First-principles data

Calculations on NbPtSi (010) (No. 62) (9.5 Å film) with PBEsol+DMFT yield a largest lasting moment of a d shell in the paramagnet of 0.306 μB, a largest instantaneous moment of a d shell of 1.775 μB and a mass enhancement of the quasiparticles of 1.133.

Calculations on SiGeC2 (No. 156) (at 4 GPa) with AM05 yield a computed band gap of 1.60 eV.

Calculations on ZrGeO4 (I41/a) with Boltzmann equation in r2SCAN yield a share of the lattice thermal conductivity that is tunnelling between modes at 300 K by the Boltzmann equation in r2SCAN of 3.00 %, a ratio of the best direction's lattice thermal conductivity to the worst's at 300 K by the Boltzmann equation in r2SCAN of 1.59, a lattice thermal conductivity in its worst direction at 300 K by the Boltzmann equation in r2SCAN of 9.52 W/(m K), a mean width of the phonons, as a share of their frequency, at 300 K by the Boltzmann equation in r2SCAN of 1.10 % and a mean lattice thermal conductivity in r2SCAN at 300 K of 13.25 W/(m K).

Calculations on YScO2S (No. 11) with r2SCAN shifted to the HSE06 gap yield a refractive index at 589 nm (at 11° from a) of 2.17, a refractive index at 589 nm (along b) of 2.19 and a refractive index at 589 nm (at 12° from c) of 2.30.